Simulation summary

A terbium atom occupying a molybdenum lattice site (Tb_Mo) in MoTeO6 (R-3, #148) was studied in r2SCAN with HSE06 band edges, where its zero-phonon line energy E_ZPL for capture of an electron by the defect with charge -2 equals 1.54 eV, its lattice reorganization energy λ (e⁻ capture, initial q = -2) equals 0.42 eV, its avg. phonon energy (e⁻ capture at q = -2) equals 67 meV, its lower limit of the Huang-Rhys parameter for electron capture at q = -2 equals 6.4, its classical barrier for nonradiative electron capture in the -2 charge state equals 0.73 eV and its emission peak energy for radiative electron capture in charge state -2 equals 1.11 eV.